Within HSE06 + SOC, holes in MoAl5 (P6322) is found to have a thermoelectric power at room temperature and a carrier density of 1e+18 cm⁻³ of 3 uV/K, a thermoelectric power at room temperature and a carrier density of 1e+19 cm⁻³ of 3 uV/K and a thermoelectric power at room temperature and a carrier density of 1e+21 cm⁻³ of 2 uV/K.
Holes in orthorhombic MgB12C2 was studied in HSE06 + SOC, where its thermoelectric power at room temperature and a carrier density of 1e+18 cm⁻³ equals 526 uV/K, its thermoelectric power at room temperature and a carrier density of 1e+19 cm⁻³ equals 330 uV/K, its thermoelectric power at room temperature and a carrier density of 1e+20 cm⁻³ equals 152 uV/K and its thermoelectric power at room temperature and a carrier density of 1e+21 cm⁻³ equals 86 uV/K.
Within HSE06 + SOC, holes in MgSnF4 (P-1, no. 2) is found to have a thermoelectric power at room temperature and a carrier density of 1e+18 cm⁻³ of 609 uV/K, a thermoelectric power at room temperature and a carrier density of 1e+19 cm⁻³ of 411 uV/K, a thermoelectric power at room temperature and a carrier density of 1e+20 cm⁻³ of 219 uV/K and a thermoelectric power at room temperature and a carrier density of 1e+21 cm⁻³ of 59 uV/K.
Electrons in LiNdGe (P-62m) was studied in HSE06, where its thermoelectric power at room temperature and a carrier density of 1e+19 cm⁻³ equals -80 uV/K and its thermoelectric power at room temperature and a carrier density of 1e+20 cm⁻³ equals -40 uV/K.
Holes in half-Heusler ScNiSb (F-43m, no. 216) was studied in r²SCAN + SOC (remark: The undoped crystal's own electrons and holes change the coefficient by 10 μV/K or more up to 10¹⁹ per cm³ at 600 K and up to 10²⁰ at 900 K, and the second set's often at heavier doping and lower temperature too. Those values hang on the gap, and on giving electrons and holes the same relaxation time. HSE06 gives these bands a gap of 0.35 eV), where its thermoelectric power at room temperature and a carrier density of 1e+18 cm⁻³ equals 491 uV/K, its thermoelectric power at room temperature and a carrier density of 1e+19 cm⁻³ equals 304 uV/K, its thermoelectric power at room temperature and a carrier density of 1e+20 cm⁻³ equals 137 uV/K and its thermoelectric power at room temperature and a carrier density of 1e+21 cm⁻³ equals 38 uV/K.
Conduction electrons in monoclinic yttrium oxide (C2/m, no. 12) was studied in r²SCAN + SOC, where its thermoelectric power at room temperature and a carrier density of 1e+18 cm⁻³ equals -522 uV/K, its thermoelectric power at room temperature and a carrier density of 1e+19 cm⁻³ equals -326 uV/K, its thermoelectric power at room temperature and a carrier density of 1e+20 cm⁻³ equals -149 uV/K and its thermoelectric power at room temperature and a carrier density of 1e+21 cm⁻³ equals -52 uV/K.
Holes in BaPtSi (P2_13, no. 198) was studied in HSE06 + SOC, where its thermoelectric power at room temperature and a carrier density of 1e+18 cm⁻³ equals 7 uV/K, its thermoelectric power at room temperature and a carrier density of 1e+19 cm⁻³ equals 7 uV/K, its thermoelectric power at room temperature and a carrier density of 1e+20 cm⁻³ equals 7 uV/K and its thermoelectric power at room temperature and a carrier density of 1e+21 cm⁻³ equals 6 uV/K.
Within r²SCAN + SOC, holes in Na2ZnSi2O6 (Fdd2, no. 43) (remark: The holes are so heavy that they may hop rather than move in bands, which the calculation assumes) is found to have a thermoelectric power at room temperature and a carrier density of 1e+18 cm⁻³ of 786 uV/K, a thermoelectric power at room temperature and a carrier density of 1e+19 cm⁻³ of 588 uV/K, a thermoelectric power at room temperature and a carrier density of 1e+20 cm⁻³ of 390 uV/K and a thermoelectric power at room temperature and a carrier density of 1e+21 cm⁻³ of 201 uV/K.
Holes in SrLaAgSe2S (Cmcm, no. 63) was studied in HSE06 + SOC, where its thermoelectric power at room temperature and a carrier density of 1e+18 cm⁻³ equals 523 uV/K, its thermoelectric power at room temperature and a carrier density of 1e+19 cm⁻³ equals 329 uV/K, its thermoelectric power at room temperature and a carrier density of 1e+20 cm⁻³ equals 157 uV/K and its thermoelectric power at room temperature and a carrier density of 1e+21 cm⁻³ equals 50 uV/K.
Holes in BiCdO2Cl (P2_1/m, no. 11) was studied in HSE06 + SOC, where its thermoelectric power at room temperature and a carrier density of 1e+18 cm⁻³ equals 637 uV/K, its thermoelectric power at room temperature and a carrier density of 1e+19 cm⁻³ equals 440 uV/K, its thermoelectric power at room temperature and a carrier density of 1e+20 cm⁻³ equals 247 uV/K and its thermoelectric power at room temperature and a carrier density of 1e+21 cm⁻³ equals 88 uV/K.
Conduction electrons in lithium hexafluorozirconate (C2/c, no. 15) was studied in HSE06 + SOC (remark: The electrons are so heavy that they may hop rather than move in bands, which the calculation assumes), where its thermoelectric power at room temperature and a carrier density of 1e+18 cm⁻³ equals -781 uV/K, its thermoelectric power at room temperature and a carrier density of 1e+19 cm⁻³ equals -582 uV/K, its thermoelectric power at room temperature and a carrier density of 1e+20 cm⁻³ equals -384 uV/K and its thermoelectric power at room temperature and a carrier density of 1e+21 cm⁻³ equals -185 uV/K.
Conduction electrons in TiFeRhAl (F-43m, no. 216) was studied in r²SCAN + SOC (remark: The undoped crystal's own electrons and holes change the coefficient by 10 μV/K or more up to 10¹⁸ per cm³ at 300 K, up to 10¹⁹ at 600 K and up to 10²⁰ at 900 K, and the second set's often at heavier doping and lower temperature too. Those values, of which some even have their sign reversed, hang on the gap, and on giving electrons and holes the same relaxation time. HSE06 gives these bands a gap of 1.28 eV), where its thermoelectric power at room temperature and a carrier density of 1e+18 cm⁻³ equals -678 uV/K, its thermoelectric power at room temperature and a carrier density of 1e+19 cm⁻³ equals -492 uV/K, its thermoelectric power at room temperature and a carrier density of 1e+20 cm⁻³ equals -295 uV/K and its thermoelectric power at room temperature and a carrier density of 1e+21 cm⁻³ equals -106 uV/K.